Calculated properties

When lead magnesium oxide (PbMg39O40) (P-1, #2) is calculated with DFT (r2SCAN), the cell volume is 759.2 Å³, the number of formula units Z is 1 and the volume per atom is 9.490 Å³.
We ran DFT (PBE) on the Sm-Y-Fe compound SmYFe6 (R3m, #160) and found that its cell volume V (hexagonal axes) is 1117 Å³ and its number of atoms in the cell is 72.
When Ni2AuSn (Cmcm) is calculated with DFT (PBEsol), the conventional cell volume (16 atoms) is 227.9 Å³.
We ran DFT (r2SCAN) on RbBe2F5 (P321) and found that its conventional cell volume is 115.3 Å³, its number of formula units Z is 1 and its volume per atom is 14.41 Å³.
When Ru2Ni (P-3m1) is calculated with PET-OMat-S (machine-learned potential), the cell volume V is 39.00 Å³ and the number of formula units Z is 1.
When Hg2MgSTe2 (I-4m2, #119) is calculated with PET-MAD-S 1.6 (machine-learned potential), the unit cell volume is 379.2 Å³, the number of atoms in the cell is 12 and the volume per atom is 31.60 Å³.
We ran DFT (PBEsol) on magnesium mercury sulfide (MgHgS2) (R3m, #160) and found that its cell volume (hexagonal axes) is 287.5 Å³, its number of formula units Z is 3 and its volume per atom is 23.95 Å³.
When lanthanum zinc germanide (LaZn3Ge) (I4mm, #107) is calculated with DFT (r2SCAN), the volume of the unit cell (Z = 2) is 192.7 Å³.
When 1T-niobium(IV) sulfide (P-3m1, #164) is calculated with GFN1-xTB (tight binding), the conventional cell volume (Z = 1) is 45.90 Å³.
We ran DFT (PBEsol) on the Zr-Pt compound ZrPt (Pmma, #51) and found that its unit-cell volume is 70.97 Å³, its number of formula units Z is 2 and its volume per atom is 17.74 Å³.
When rubidium magnesium thorium selenide (Rb2MgThSe4) (P2/m, #10) is calculated with PET-OMat-S (machine-learned potential), the unit-cell volume (8 atoms) is 250.4 Å³.
When cesium gold germanide (Cs3AuGe4) (Pmmn, #59) is calculated with DFT (r2SCAN), the unit-cell volume (Z = 2) is 588.0 Å³.
When alpha-BaZn2As2 (Pnma) is calculated with DFT (r2SCAN), the conventional cell volume (Z = 4) is 463.2 Å³.
When ScZrN (P-6m2) is calculated with rev-vdW-DF2, the volume of the conventional unit cell (6 atoms) is 94.68 Å³.
When Ba3Ir4KO24Sr4Ta4 (P-43m, #215) is calculated with DFT (r2SCAN), the volume of the unit cell (Z = 1) is 516.0 Å³.
We ran DFT (r2SCAN) on La2Ir9Be4Pb2 (P6/mmm) and found that its unit-cell volume (Z = 1) is 298.5 Å³.
When zinc tantalum nitride (Zn2TaN3) (Cmc21, #36) is calculated with r2SCAN+rVV10, the unit cell volume is 299.3 Å³ and the number of atoms in the cell is 24.
When hexagonal cadmium(II) telluride is calculated with r2SCAN0, the cell volume V is 139.3 Å³, the number of formula units Z is 2 and the volume per atom is 34.82 Å³.
We ran DFT (r2SCAN) on CaGeO7SiZr (P1, #1) and found that its cell volume (Z = 1) is 143.2 Å³.
We ran r2SCAN+rVV10 on barium lead strontium oxide (BaPb2SrO4) (Cmmm, #65) and found that its unit cell volume is 288.4 Å³ and its number of atoms in the cell is 16.
When strontium calcium sulfide (SrCaS6) (P-4, #81) is calculated with DFT (PBEsol), the unit cell volume is 162.3 Å³, the number of formula units Z is 1 and the volume per atom is 20.29 Å³.
When ILaO4Y2 (P4/mmm, #123) is calculated with DFT-LDA, the volume of the unit cell (8 atoms) is 143.2 Å³.
When barium neptunium oxide (Ba2NpO5) (C2/c, #15) is calculated with DFT (r2SCAN), the volume of the unit cell (32 atoms) is 576.6 Å³.
We ran DFT (r2SCAN) on vanadium(IV) oxide(M) and found that its unit-cell volume (Z = 4) is 116.8 Å³ and its volume per atom is 9.730 Å³.
We ran PET-OMat-S (machine-learned potential) on the Ta-Nb-W-Co compound TaNbW2Co8 (P3m1, #156) and found that its cell volume is 148.0 Å³ and its number of atoms in the cell is 12.
We ran DFT (PBEsol) on GeHf2Si3Ta6 (C2, #5) and found that its unit cell volume is 395.4 Å³ and its number of atoms in the cell is 24.
We ran DFT (PBEsol) on the Zr-Ag compound Zr2Ag (I4/mmm, #139) and found that its unit cell volume is 123.0 Å³ and its number of atoms in the cell is 6.
We ran PET-OMAD-S (machine-learned potential) on Pt2Mo-type Ni2V (Immm, #71) and found that its unit cell volume is 65.87 Å³ and its number of atoms in the cell is 6.
When Hf2NbN3 (Immm) is calculated with DFT (PBEsol), the volume of the conventional unit cell (12 atoms) is 132.7 Å³ and the volume per atom is 11.06 Å³.
When Al2AsGaSb2 (P3m1, #156) is calculated with PBE+D4, the cell volume V is 162.8 Å³ and the number of atoms in the cell is 6.
We ran DFT (PBEsol) on the Rh-Pt compound RhPt (R-3m, #166) and found that its unit cell volume (hexagonal axes) is 85.57 Å³, its number of formula units Z is 3 and its volume per atom is 14.26 Å³.
When lanthanum terbium carbide (LaTbC4) (C2/m, #12) is calculated with DFT (r2SCAN), the conventional cell volume is 186.2 Å³ and the number of atoms in the cell is 12.